[r²SCAN] SrMnNb2N4 (space group Cmcm): average QTAIM charge of Sr = 1.45 e, average QTAIM charge of Mn = 1.12 e, average QTAIM charge of Nb = 2.05 e, average QTAIM charge of N = -1.67 e
[r²SCAN] Ti(PO4)F (space group C2/c): average QTAIM charge of Ti = 2.49 e, average QTAIM charge of P = 3.91 e, average QTAIM charge of O = -1.43 e, average QTAIM charge of F = -0.70 e
[r2SCAN+rVV10] orthorhombic Ba₂GaN (space group Pnma): average QTAIM charge of Ba = 1.17 e, average QTAIM charge of Ga = -0.64 e, average QTAIM charge of N = -1.70 e
[r2SCAN+U] monoclinic Tl₂PbNi₂O₆ (space group C2/m): average QTAIM charge of Tl = 1.07 e, average QTAIM charge of Pb = 2.01 e, average QTAIM charge of Ni = 1.31 e, average QTAIM charge of O = -1.13 e
[r²SCAN] hcp Ir (space group P6₃/mmc): average QTAIM charge of Ir = 0.00 e
[r²SCAN] orthorhombic Sc₆Mg₂Fe (space group Amm2): average QTAIM charge of Sc = 0.90 e, average QTAIM charge of Mg = -1.23 e, average QTAIM charge of Fe = -2.95 e
[r²SCAN] tetragonal MnRhPdSn (space group I4̄m2): average QTAIM charge of Mn = 0.87 e, average QTAIM charge of Rh = -0.81 e, average QTAIM charge of Pd = -0.65 e, average QTAIM charge of Sn = 0.58 e
[r²SCAN] monoclinic ScNiGa (space group C2/m): average QTAIM charge of Sc = 1.56 e, average QTAIM charge of Ni = -1.06 e, average QTAIM charge of Ga = -0.51 e